platinum; GFN1-xTB (tight binding); unit cell volume 69.10 Å³; number of atoms in the cell 4
Fe1 Ni1 (R-3m, rhombohedral); DFT-LDA; volume of the unit cell (hexagonal axes) 61.76 Å³; number of formula units Z 3